Calculated properties

Formula  Symmetry  Functional  E_form [eV atom⁻¹]
aluminum ruthenium oxide Al2RuO5  Pnna, no. 52  r2SCAN meta-GGA  -2.34